Calculated properties

Al₄AuPdBa₂ (space group Amm2) by r2SCAN meta-GGA → Bader volume averaged over Ba sites 29.5 Å^3, Bader volume averaged over Pd sites 34.0 Å^3, Bader volume averaged over Au sites 37.1 Å^3, Bader volume averaged over Al sites 17.6 Å^3
(100) Bi₃Pt₂Sb surface (space group P2₁) by r²SCAN+rVV10 → workfunction 4.31 eV
NiIrTiSc (space group F4̄3m) by r²SCAN+rVV10 → mean atomic volume 15.0 A^3/atom
chalcopyrite GaAgSe₂, free holes by HSE06 with spin–orbit coupling → S (900 K, doping 1e+18 cm⁻³) 671 uV/K, S (900 K, doping 1e+19 cm⁻³) 474 uV/K, S (900 K, doping 1e+20 cm⁻³) 287 uV/K, S (900 K, doping 1e+21 cm⁻³) 137 uV/K
Tl2CoNp3O12 (space group C2/m) by r²SCAN shifted to the HSE06 gap → computed absorption onset energy minus bandgap 0.06 eV, direct absorption onset at α = 10 μm⁻¹ 3.94 eV, linear absorption coefficient (direct transitions, 589 nm) 0.00 per μm, maximum theoretical PV efficiency for a 0.5-micrometer-thick absorber (direct absorption only) 4.3 %
Ca₃Sr₃As₄P₂ (space group P6̄2m) by r²SCAN+rVV10 shifted to the HSE06 gap → ordinary refractive index at 589 nm 2.82, c-axis refractive index at 589 nm 3.88
HfMoGa (space group Imma) by r2SCAN meta-GGA → 5d orbital population per Hf atom (occupied states) 2.9, centroid of the occupied Hf 5d PDOS (EF = 0) -1.94 eV, 4d orbital population per Mo atom (occupied states) 5.4, centroid of the occupied Mo 4d PDOS (EF = 0) -2.28 eV, 4s orbital population per Ga atom (occupied states) 1.0, centroid of the occupied Ga 4s PDOS (EF = 0) -7.34 eV
Na₂KP (space group Fm3̄m) by WC → effective mass of electrons 0.12 m₀